tetragonal CaC2 / DFT (PBEsol) / volume of the conventional unit cell (6 atoms): 92.34 Å³
rhombohedral ordered Ge0.5Si0.5C [R3m] / PET-OMAD-S+D3(BJ) (machine-learned potential) / volume of the conventional unit cell (hexagonal axes): 135.3 Å³ / number of atoms in the cell: 12
trigonal Ni9Cu3Ge10Si2 [P3] / r2SCAN+rVV10 / volume of the conventional unit cell (24 atoms): 307.9 Å³
La3MnGaS7 [P63] / hybrid DFT (HSE06) (remark: not the ground state) / volume of the conventional unit cell: 554.4 Å³ / number of formula units Z: 2
tetragonal IrPtSn4 [P4/mmm] / vdW-DF / volume of the conventional unit cell: 145.1 Å³ / number of formula units Z: 1
TiRu2NbO8 [Cmmm] / DFT (PBEsol) (remark: doubtful) / volume of the conventional unit cell: 257.6 Å³ / number of formula units Z: 2 / volume per atom: 10.74 Å³
tetragonal Hg2GeSiAs4 [I-4] / r2SCAN+rVV10 / volume of the conventional unit cell: 390.4 Å³ / number of formula units Z: 2
monoclinic ZrMoSn2S8 [C2/m] / PET-MAD-S 1.6 (machine-learned potential) / volume of the conventional unit cell (24 atoms): 559.3 Å³